r²SCAN gives the B₃CuS₃Se(110) surface (C2/m) a surface energy of 0.4 J/m2.